Computed values

According to r2SCAN+U, O₇Si₂V₂ (space group P1̄, #2) has a magnetic moment of 0.00 μB per formula unit.
According to DFT-PBE, LaPRh (space group I4̄m2, #119) has a magnetic moment of 0.00 μB/formula unit.
According to r2SCAN+rVV10, InN₄SbZn₂ (space group Pmn2₁, #31) has a net moment per formula unit of 0.00 μB.
According to DFT-r2SCAN, LaMnPt (space group Pnma, #62) has a net magnetic moment of 0.00 μB/formula unit.
At the DFT-r2SCAN level, Zr4TaC5 (space group I4/mmm) shows a magnetic moment per formula unit of 0.00 μB.
At the r2SCAN+rVV10 level, MgSe (space group Cmcm, #63) shows a total spin moment per formula unit of 0.00 μB.
At the r2SCAN+rVV10 level, HgTe₂Zn (space group Ibam, #72) shows a magnetic moment of 0.00 μB per formula unit.
According to DFT-PBE, AlInS₂ (space group C2/c, #15) has a net magnetic moment of 0.00 μB/formula unit.
At the DFT-r2SCAN level, CrNi₂Si₃ (space group Pmc2₁, #26) shows a net magnetic moment per f.u. of 0.00 μB.
At the r2SCAN+U level, CoF₆Hf (space group R3̄m, #166) shows a total magnetic moment per formula unit of 0.00 μB.
According to OFR2, breithauptite (NiSb) (space group P63/mmc) has a net moment per formula unit of 0.00 μB.
At the DFT-r2SCAN level, VH2BO5 (space group Cc) shows a total magnetic moment of 0.00 μB per formula unit.